Computed values

crystal  space group  case  theory  remark  result
P2NHF4  P21/c, #14  -  r²SCAN+rVV10 shifted to the HSE06 gap  -  589 nm refractive index along an indicatrix axis inclined at 49° to a 1.56; b-axis refractive index at 589 nm 1.59; principal index of refraction at λ = 589 nm with vibration direction 18° from c 1.66
V6WAl  Pm-3  -  r2SCAN meta-GGA  -  λ_dip (reflectance) 410 nm; minimum reflectance of the dip 54 %
Eu3CmV4O16  C222, #21  -  r2SCAN meta-GGA  -  energy above hull (E_hull) 0.0 meV per atom; atomisation energy per atom 6.13 eV atom⁻¹; density 5.75 g/cm³; total moment μ_tot 25 μB per formula unit; formation energy per atom including spin-orbit coupling -3.036 eV atom⁻¹
CoPd2Ag  R-3m, #166  -  r2SCAN meta-GGA  -  ⟨V_Bader⟩(Co) 11.5 Å^3; ⟨V_Bader⟩(Pd) 15.8 Å^3; ⟨V_Bader⟩(Ag) 15.5 Å^3
CoP2O7  P-1, #2  -  r²SCAN+U  -  elastic stiffness constant C11 84.8 GPa; elastic stiffness constant C12 -0.1 GPa; elastic stiffness constant C13 19.5 GPa; elastic stiffness constant C22 63.7 GPa; elastic stiffness constant C23 9.1 GPa; elastic stiffness constant C33 82.4 GPa
Mg2NbN3(10-1) slab  Cc, #9  -  r2SCAN meta-GGA  -  surface energy σ 1.27 J/m²
Sr2CaS3  Immm  -  r²SCAN+rVV10  -  ⟨V_Bader⟩(Sr) 18.4 Å^3; ⟨V_Bader⟩(Ca) 13.9 Å^3; ⟨V_Bader⟩(S) 34.6 Å^3
C14H10N2O4W  C2/c, #15  -  r²SCAN+rVV10  -  ⟨V_Bader⟩(N) 12.5 Å^3; ⟨V_Bader⟩(H) 6.2 Å^3; ⟨V_Bader⟩(W) 13.1 Å^3; ⟨V_Bader⟩(C) 11.0 Å^3; ⟨V_Bader⟩(O) 19.6 Å^3
ruthenium tetroxide (RuO4)  C2/c, #15  pressurized to 1 GPa  DFT-LDA  -  me* 2.20 m_e
Co6Zn3Si2Ge  Cmmm, #65  +2% biaxial strain parallel to (001)  HSE06 hybrid DFT  -  theoretical VBM–CBM gap 0.00 eV
Ga2AlNAs2  I-4m2, #119  -  DFT (PBEsol)  without LO-TO splitting  highest-frequency Γ mode without LO–TO splitting 456 cm-1
CaZr2Ni9  R-3m, #166  -  r2SCAN meta-GGA  -  average Bader charge of Ca 1.31 e; average Bader charge of Zr 1.53 e; average Bader charge of Ni -0.49 e